With r2SCAN+rVV10, we obtain for C14H17ClN2OS2 (P-1) an EFG Vzz (O) of -15.1 ×10²¹ V/m², an O-site field-gradient asymmetry parameter of 0.15, a size of the O NMR quadrupolar coupling CQ of 9.32 MHz, a max. NQR freq. (O) of 2.78 MHz, an EFG Vzz (Cl) of 34.6 ×10²¹ V/m² and a Cl-site field-gradient asymmetry parameter of 0.07. With DFT (PBEsol), we obtain for K2Ga2IBr5 (P1, #1) an E_f of -1.19 eV/atom.